Calculated properties

| Crystal | Space group | Method | Result |
|---|---|---|---|
| Ni3Sn2V(PO4)6 | R3 | r2SCAN+U | saturation magnetisation μ_0M_s 0.081 T |
| Na2CrIr2S6 | C2/m | r²SCAN | saturation magnetisation μ_0M_s 0.11 T; spin polarization at the Fermi level 69 % |
| Li4MnCl6F | I-4m2 | r2SCAN+U | saturation magnetisation μ_0M_s 0.18 T |
| ordered Sc5Sb1.5As1.5 | P-62m | r²SCAN | saturation magnetisation μ_0M_s 0.088 T; spin polarization at the Fermi level 3 % |
| Tl2HgNpBr6 | R3 | r2SCAN+rVV10 | saturation magnetisation μ_0M_s 0.088 T |
| CrNi9Cu2 | P4/mmm | r²SCAN | saturation magnetisation μ_0M_s 0.60 T; spin polarization at the Fermi level -41 % |
| Sr2BiMnSe5 | Cmc21 | r2SCAN+rVV10 | saturation magnetisation μ_0M_s 0.19 T; spin polarization at the Fermi level 100 % |
| Eu2OsH6 | Fm-3m | r²SCAN | saturation magnetisation μ_0M_s 1.55 T |
| Cs2AgPuCl6 | Fm-3m | r2SCAN+U | saturation magnetisation μ_0M_s 0.18 T |
| TaV5Mo2 | I4/mmm | r²SCAN | saturation magnetisation μ_0M_s 0.23 T; spin polarization at the Fermi level -27 % |
| NbV2Ge6 | C222 | r²SCAN | saturation magnetisation μ_0M_s 0.084 T; spin polarization at the Fermi level 21 % |
| V8Fe | I4/mmm | r²SCAN | saturation magnetisation μ_0M_s 0.17 T; spin polarization at the Fermi level -12 % |